We ran DFT-r2SCAN on monoclinic Na2RuO3 in C2/c, #15 and found that its S_vib at 50 K is 4.2 J/(mol K), its S_vib at 100 K is 22.2 J/(mol K), its S_vib at 200 K is 69.6 J/(mol K), its S_vib at 298 K is 112.2 J/(mol K), its S_vib at 600 K is 204.6 J/(mol K) and its S_vib at 1000 K is 277.8 J/(mol K).

When Ca4BiSbO in I4mm is calculated with r2SCAN+rVV10, the S_vib at 50 K is 28.0 J/(mol K), the S_vib at 100 K is 86.1 J/(mol K), the S_vib at 200 K is 178.5 J/(mol K), the S_vib at 298 K is 241.5 J/(mol K), the S_vib at 600 K is 359.1 J/(mol K) and the S_vib at 1000 K is 447.3 J/(mol K).

When triclinic V2Si2O7 in P-1, #2 is calculated with r2SCAN+U, the S_vib at 50 K is 6 J/(mol K), the S_vib at 100 K is 30 J/(mol K), the S_vib at 200 K is 96 J/(mol K), the S_vib at 298 K is 158 J/(mol K), the S_vib at 600 K is 307 J/(mol K) and the S_vib at 1000 K is 434 J/(mol K).

When Ca5Ir3O12 in P-62m is calculated with DFT-r2SCAN, the S_vib at 50 K is 18 J/(mol K), the S_vib at 100 K is 80 J/(mol K), the S_vib at 200 K is 234 J/(mol K), the S_vib at 298 K is 374 J/(mol K), the S_vib at 600 K is 678 J/(mol K) and the S_vib at 1000 K is 922 J/(mol K).

When rhombohedral Bi3AsTe6 in R3m, #160 is calculated with r2SCAN+rVV10, the S_vib at 50 K is 109 J/(mol K), the S_vib at 100 K is 240 J/(mol K), the S_vib at 200 K is 401 J/(mol K), the S_vib at 298 K is 498 J/(mol K), the S_vib at 600 K is 671 J/(mol K) and the S_vib at 1000 K is 798 J/(mol K).

We ran r2SCAN+rVV10 on monoclinic KEu2I5 in P2_1/c, #14 and found that its S_vib at 50 K is 101.6 J/(mol K), its S_vib at 100 K is 213.6 J/(mol K), its S_vib at 200 K is 344.8 J/(mol K), its S_vib at 298 K is 423.2 J/(mol K), its S_vib at 600 K is 561.6 J/(mol K) and its S_vib at 1000 K is 663.2 J/(mol K).

We ran DFT-r2SCAN on YScGe2O7 in C2 and found that its S_vib at 50 K is 13 J/(mol K), its S_vib at 100 K is 51 J/(mol K), its S_vib at 200 K is 135 J/(mol K), its S_vib at 298 K is 207 J/(mol K), its S_vib at 600 K is 367 J/(mol K) and its S_vib at 1000 K is 499 J/(mol K).

We ran DFT-r2SCAN on CaAuAs in P63/mmc and found that its S_vib at 50 K is 22.5 J/(mol K), its S_vib at 100 K is 54.6 J/(mol K), its S_vib at 200 K is 99.0 J/(mol K), its S_vib at 298 K is 127.5 J/(mol K), its S_vib at 600 K is 178.8 J/(mol K) and its S_vib at 1000 K is 216.9 J/(mol K).

We ran r2SCAN+rVV10 on orthorhombic Cd2ZnSe2S in Cmc2_1, #36 and found that its S_vib at 50 K is 39.6 J/(mol K), its S_vib at 100 K is 93.6 J/(mol K), its S_vib at 200 K is 175.8 J/(mol K), its S_vib at 298 K is 231.0 J/(mol K), its S_vib at 600 K is 332.4 J/(mol K) and its S_vib at 1000 K is 408.0 J/(mol K).

We ran r2SCAN+U on Sr2BiFeO6 in P21/c and found that its S_vib at 50 K is 17 J/(mol K), its S_vib at 100 K is 65 J/(mol K), its S_vib at 200 K is 161 J/(mol K), its S_vib at 298 K is 238 J/(mol K), its S_vib at 600 K is 396 J/(mol K) and its S_vib at 1000 K is 520 J/(mol K).

We ran r2SCAN+rVV10 on InGa3Se4 in P63mc and found that its S_vib at 50 K is 44.8 J/(mol K), its S_vib at 100 K is 114.4 J/(mol K), its S_vib at 200 K is 224.0 J/(mol K), its S_vib at 298 K is 296.8 J/(mol K), its S_vib at 600 K is 432.8 J/(mol K) and its S_vib at 1000 K is 533.6 J/(mol K).

When monoclinic SiTeS in P2_1/c, #14 is calculated with r2SCAN+rVV10, the S_vib at 50 K is 17.1 J/(mol K), the S_vib at 100 K is 39.3 J/(mol K), the S_vib at 200 K is 72.6 J/(mol K), the S_vib at 298 K is 96.9 J/(mol K), the S_vib at 600 K is 145.2 J/(mol K) and the S_vib at 1000 K is 182.7 J/(mol K).

We ran DFT-r2SCAN on monoclinic CuSeO4 in C2/c, #15 and found that its S_vib at 50 K is 12.6 J/(mol K), its S_vib at 100 K is 36.6 J/(mol K), its S_vib at 200 K is 83.4 J/(mol K), its S_vib at 298 K is 122.4 J/(mol K), its S_vib at 600 K is 208.8 J/(mol K) and its S_vib at 1000 K is 280.2 J/(mol K).

When monoclinic SmCuS2 in P2_1/c, #14 is calculated with DFT-r2SCAN, the S_vib at 50 K is 15.2 J/(mol K), the S_vib at 100 K is 45.6 J/(mol K), the S_vib at 200 K is 97.2 J/(mol K), the S_vib at 298 K is 132.8 J/(mol K), the S_vib at 600 K is 200.0 J/(mol K) and the S_vib at 1000 K is 250.4 J/(mol K).

We ran r2SCAN+rVV10 on orthorhombic Cs2SiP2 in Ibam, #72 and found that its S_vib at 50 K is 39.0 J/(mol K), its S_vib at 100 K is 83.5 J/(mol K), its S_vib at 200 K is 146.0 J/(mol K), its S_vib at 298 K is 189.0 J/(mol K), its S_vib at 600 K is 271.5 J/(mol K) and its S_vib at 1000 K is 334.0 J/(mol K).

When BaSrFe4O8 in P-31m is calculated with r2SCAN+U, the S_vib at 50 K is 34 J/(mol K), the S_vib at 100 K is 105 J/(mol K), the S_vib at 200 K is 234 J/(mol K), the S_vib at 298 K is 335 J/(mol K), the S_vib at 600 K is 547 J/(mol K) and the S_vib at 1000 K is 718 J/(mol K).